Calculated properties

With r²SCAN, we obtain for monoclinic SnAgBaNaTe2S2 [#5] an average bond length from S to its 3 closest atoms of 2.743 Å and an average bond length from Te to its 3 closest atoms of 2.855 Å.